Simulation summary

We ran r²SCAN with HSE06 band edges on Y2C deposited on H-terminated diamond(110) (remark: this method failed its lab check) and found that its Schottky barrier Φ_n is 2.90 eV and its Schottky barrier Φ_p is 2.40 eV.

When the interface between Ni(111) and olivine-type BeAl2O4(101) is calculated with r²SCAN+rVV10 with HSE06 band edges, the Schottky barrier Φ_n is 4.73 eV.

When Pt3In on Si(111) is calculated with r²SCAN with HSE06 band edges (remark: this method failed its lab check), the Schottky barrier Φ_n is 0.73 eV and the Schottky barrier Φ_p is 0.39 eV.

We ran r²SCAN+rVV10 with HSE06 band edges on Pm-3m Ni3Si(110) on Fm-3m MgO(100) (remark: this method failed a lab check: a barrier's change between two metals on one substrate) and found that its Schottky barrier Φ_n is 3.20 eV and its Schottky barrier Φ_p is 3.50 eV.

We ran r²SCAN+rVV10 with HSE06 band edges on MnPS3(001) (C2/m) covered by Al(111) (Fm-3m) (remark: this method failed a lab check: a barrier's change between two metals on one substrate) and found that its Schottky barrier Φ_n is 0.569 eV and its Schottky barrier Φ_p is 2.42 eV.

When a RhTe2 contact to monolayer HfS2 is calculated with r²SCAN+rVV10 with HSE06 band edges (remark: this method failed a lab check: a barrier's change between two contacts, against spectra), the Schottky barrier Φ_n is 0.348 eV and the Schottky barrier Φ_p is 1.705 eV.

We ran r²SCAN+rVV10 with HSE06 band edges on Fm-3m Rh(100) on Pm-3m PbTiO3(100) (remark: this method failed a lab check: a barrier's change between two metals on one substrate) and found that its Schottky barrier Φ_n is 0.59 eV and its Schottky barrier Φ_p is 2.12 eV.

When Cu2CdGeSe4(001) (I-42m) covered by Co2MnSi(110) (Fm-3m) is calculated with r²SCAN+rVV10 with HSE06 band edges (remark: this method failed a lab check: a barrier's change between two metals on one substrate), the Schottky barrier Φ_n is 0.25 eV and the Schottky barrier Φ_p is 0.58 eV.

We ran r²SCAN+rVV10 with HSE06 band edges on a NbN(100) contact to monolayer antimonene (remark: the sheet didn't stay whole; this method failed a lab check: a barrier's change between two contacts, against spectra) and found that its Schottky barrier Φ_n is 0.676 eV and its Schottky barrier Φ_p is 0.793 eV.

We ran r²SCAN+rVV10 with HSE06 band edges on Li3Sb(111) (Fm-3m) covered by VH2(110) (Fm-3m), coincidence cell 2 (remark: this method failed a lab check: a barrier's change between two metals on one substrate) and found that its Schottky barrier Φ_n is 0.348 eV and its Schottky barrier Φ_p is 0.681 eV.

We ran r²SCAN+rVV10 with HSE06 band edges on Cu(111) on Hf-ended SrHfO3(010) (orthorhombic perovskite structure) and found that its Schottky barrier Φ_n is 2.67 eV.

When the interface between Co(0001) and wurtzite-type ZnO(11−20) is calculated with r²SCAN+rVV10 with HSE06 band edges, the Schottky barrier Φ_n is 0.07 eV.